DFT results

At the DFT (r2SCAN) level, TaNb2W2 (space group Cmcm, no. 63) shows a n(Ta 5d) per atom summed over filled states of 4.0, a mean energy of the filled tantalum 5d states measured from the Fermi level of -2.00 eV, a n(Nb 4d) per atom summed over filled states of 4.3, a mean energy of the filled niobium 4d states measured from the Fermi level of -1.96 eV, a n(W 5d) per atom summed over filled states of 5.0 and a mean energy of the filled tungsten 5d states measured from the Fermi level of -1.97 eV.
At the DFT (r2SCAN) level, NaPTeO5 (space group P-1, no. 2) shows a n(O 2p) per atom summed over filled states of 5.0 and an O 2p-band center vs. VBM (occupied states) of -2.94 eV.